Simulation summary

| compound | symmetry | functional | remark | result |
|---|---|---|---|---|
| MoLaN<sub>2</sub> | R-3m | GGA-PBEsol | - | volume per atom 12.6 Å3/atom |
| Sc<sub>2</sub>LaO<sub>2</sub>N | P-3m1 | r²SCAN | metallic, and in good metals electrons carry most of the heat | electronic thermal conductivity from the Wiedemann–Franz law at 300 K 53 W/(m·K); ratio of bulk modulus to shear modulus 1.40; v<sub>l</sub> 7.50 km s⁻¹; transverse sound velocity 4.54 km s⁻¹; Debye-averaged speed of sound 5.02 km s⁻¹; Debye temperature θ<sub>D</sub> 637 K; minimum lattice thermal conductivity 1.7 W/(m·K) |
| C<sub>26</sub>H<sub>48</sub>Cl<sub>2</sub>P<sub>2</sub>Pd | P1 | r2SCAN+rVV10 | - | G-modulus 5.6 GPa; elastic modulus 14.6 GPa; Poisson's ratio σ 0.30; D<sub>calc</sub> 1.50 g cm⁻³; bulk modulus 12.3 GPa; universal anisotropy index A^U 0.60 |
| LaBS3 | Pna21 | r²SCAN | - | Kurtz–Perry effective second-harmonic generation coefficient d<sub>KP</sub> 12.5 pm/V; max. d<sub>SHG</sub> (all polarizations parallel) 19.3 pm/V; Miller δ 0.105 pm/V |
| ZrCu<sub>2</sub>Ca<sub>2</sub>S<sub>5</sub> | C2/m | r²SCAN | - | single-axis rms displacement u<sub>rms</sub> (Ca, 0 K) 0.059 Å; single-axis rms displacement u<sub>rms</sub> (Cu, 0 K) 0.051 Å; single-axis rms displacement u<sub>rms</sub> (Zr, 0 K) 0.041 Å; single-axis rms displacement u<sub>rms</sub> (S, 0 K) 0.052 Å |
| Mn<sub>2</sub>CuCaBa<sub>2</sub>F<sub>14</sub> | C2/c | r2SCAN+U | - | rms displacement of Cu along the a axis at 298 K 0.102 Å; Cu rms displacement from equilibrium along b, ⟨u_b²⟩^(1/2), at 298 K 0.089 Å; u<sub>rms</sub>,∥c(Cu, 298 K) 0.083 Å; rms displacement of Mn along the a axis at 298 K 0.086 Å; Mn rms displacement from equilibrium along b, ⟨u_b²⟩^(1/2), at 298 K 0.083 Å; u<sub>rms</sub>,∥c(Mn, 298 K) 0.086 Å |
| Cd<sub>2</sub>CP<sub>2</sub>O<sub>6</sub>Cl<sub>2</sub>·5H<sub>2</sub>O | P-1 | r2SCAN+rVV10 | - | EFG V<sub>zz</sub> (C) -4.95 ×10²¹ V/m²; (V<sub>xx</sub> − V<sub>yy</sub>)/V<sub>zz</sub> at the C site 0.63 |
| Ga<sub>6</sub>Te<sub>5</sub>Se | P-1 | HSE | - | theoretical band gap 1.68 eV |